DFT results

Within HSE06+SOC, hole transport in Ca2MgMoN4 (space group Pmn2_1, orthorhombic) is found to have a highest power factor over relaxation time (300 K) of 7.8 ×10¹⁰ W/(m K² s), a highest power factor over relaxation time (600 K) of 17 ×10¹⁰ W/(m K² s) and a highest power factor over relaxation time (900 K) of 21 ×10¹⁰ W/(m K² s).
Within r2SCAN+rVV10, Fm-3m NbN(100) on F-43m GaP(110) is found to have a shortest distance across of 2.58 Å and an interface dipole of -1.85 eV.
LaZn2Ge (space group P4/mmm) was studied in r2SCAN, where its energy of formation equals -0.3 eV per atom.
Within r2SCAN, Ca2Mn3O8 (space group R-3m, rhombohedral) (temperature: 300) is found to have a share of the heat-carrying phonons' scattering that is by four-phonon collisions at 300 K by the Boltzmann equation in r2SCAN of 2.2 % and a free path beyond which half of the heat is carried at 300 K by the Boltzmann equation in r2SCAN of 49.8 nm.
Within r2SCAN, La2YIn9 (space group P4/mmm) is found to have a permittivity at 633 nm (ε1) of -19 and a permittivity at 633 nm (ε2) of 25.
Ti2In5 (space group P4/mbm) was studied in r2SCAN, where its mean phonon frequency (Ti) equals 192 cm-1 and its mean phonon frequency (In) equals 110 cm-1.
Within r2SCAN+rVV10, C18H17FN2O (space group P-1) is found to have a hole mass (at 4° from the normal to the bc plane) of 7.0 m_e and a hole mass (at 7° from the normal to the ac plane) of 28 m_e.
AgAu4Zn2Si (space group R-3m, rhombohedral) was studied in r2SCAN, where its field gradient's asymmetry (Ag) equals 0.00, its field gradient Vzz (Zn) equals 5.69 ×10²¹ V/m², its field gradient's asymmetry (Zn) equals 0.00, its quadrupole coupling size (Zn) equals 16.8 MHz and its highest NQR line (Zn) equals 5.03 MHz.
The (10-10) facet of Dy3CoGaSe7 (space group P6_3, hexagonal) (top layer a half-occupied layer of Co, then Se, Se, Se, Dy, Dy, Se, GaSe, Dy, Se, Se, Se, Se, Dy, GaSe, Se, Dy, Dy, Se, Se, Se and 2 Co, from the bulk band edges) was studied in r2SCAN (remark: 4f levels left out), where its surface ionization energy equals 5.7 eV.
Within an optimally tuned hybrid (PBE-based, with a spin-orbit correction), CaGeF6 (space group R-3, rhombohedral) is found to have a calculated excess of the least direct gap over the band gap, by the optimally tuned hybrid of 0.05 eV.
Within r2SCAN, Hf3Ti (space group P-6m2, hexagonal) is found to have a root-mean-square Fermi velocity of 4.24 10⁵ m/s, a plasma frequency along a of 4.04 eV, a plasma frequency along b of 4.04 eV and a plasma frequency along c of 3.38 eV.
Within r2SCAN+SOC, C13H17Cl2NO (space group P2_1, monoclinic) is found to have a valence spin splitting of 4 meV and a conduction spin splitting of 0.00 meV.
A F–Mg defect pair (FO–MgHf) in m-HfO2 was studied in HSE06, where its binding energy (positive if they attract) (F_O(+1) + Mg_Hf(-2) → F_O–Mg_Hf(-1)) equals 1.04 eV.
Sr3SeS2 (space group P-3m1, trigonal) (evaluated at temperature T = 600 K) was studied in r2SCAN+rVV10, where its frequency below which heat is carried in 100 nm grains (50%) equals 76 cm-1 and its frequency below which heat is carried in 100 nm grains (90%) equals 127 cm-1.
Ni2(SeO3)F2 (space group Pnma, orthorhombic) was studied in r2SCAN+U, where its volume equals 12 Å³ per atom.
filled skutterudite CeFe4P12 (at the r2SCAN geometry) was studied in HISS, where its calculated band gap equals 1.1 eV. Experimentally, CeFe4P12 (Im-3) has an optical gap of 0.23 eV (filled skutterudite, optical).
Within r2SCAN+rVV10, the (110) facet of Cs2HfI6 (space group Fm-3m, cubic) (top layer a half-occupied layer of I, then Cs2HfI2) is found to have a surface energy of 0.2 J/m².
Within r2SCAN, La2CuGa3 (space group Pmm2) is found to have a reflectance (450 nm) of 44 %, a reflectance (550 nm) of 41 %, a reflectance (633 nm) of 42 % and a reflectance (650 nm) of 42 %.
CaNi4AsP2 (space group P4/mmm, tetragonal) was studied in HSE06, where its density of states within about 0.4 eV of the Fermi level equals 0.415 states/eV per atom.
Within r2SCAN, GeSi (space group Pmma) is found to have a static permittivity of 13.
Within r2SCAN+rVV10, C2S2Cl4 (space group P2_1/c, monoclinic) is found to have a hole mass (at 24° from a) of 17 m_e, a hole mass (at 4° from [101]) of 22 m_e and a hole mass (along b) of 25 m_e.
Y on a GaN (000-1) substrate was studied in r2SCAN, where its interface energy equals -3.32 J/m².
Within r2SCAN, KInCl3 (space group R3) (-0.5% biaxial strain in the (0001) plane) is found to have a strain normal to the (0001) plane of 1.005 %.
Within HSE12s, ScAg2GaS4 (space group I-4, tetragonal) is found to have an elastic Debye temperature of 231.1 K.